Values from experiment

## Ba2Ca2Cu3O8 (I4/mmm, Z = 2)
Experimental results
unit cell volume: 420 Å³